First-principles data

[HSE06 hybrid DFT] ZnGe0.875Si0.125P2 (I-42d), random alloy: gap from the valence-band maximum to the conduction-band edge at zone-boundary k = (0.5, 0.5, 0) = 2.13 eV
[HSE06 hybrid DFT] TixZr1−xO2 (x = 0.625) (#61), randomly mixed alloy: energy of the lowest conduction band near the k-point (0.32, 0.04, 0) above the valence-band top = 4.36 eV
[HSE06 hybrid DFT] Cu2HgSnTe2.5S1.5 (#121), randomly mixed alloy: gap from the valence-band maximum to the conduction-band edge at zone-boundary k = (0.5, 0.5, 0) = 0.71 eV
[HSE06 hybrid DFT] Ba4NbTaO9 (#176), randomly mixed alloy: energy gap to the conduction band edge at the Γ point = 5.56 eV